spinel MgRh2O4 by r2SCAN+U+rVV10 -> cell volume V (56 atoms) 619.4 Å³, volume per atom 11.06 Å³
MgPbSe2 (P-3m1) by vdW-DF-cx -> cell volume 101.4 Å³, number of atoms in the cell 4
InAl2N3 (P3m1) by r²SCAN -> unit cell volume 72.35 Å³, number of formula units Z 1, volume per atom 12.06 Å³
MgCdZn2Se4 (P3m1) by MACE-MPA-0 (machine-learned potential) -> unit-cell volume 419.0 Å³, number of atoms in the cell 16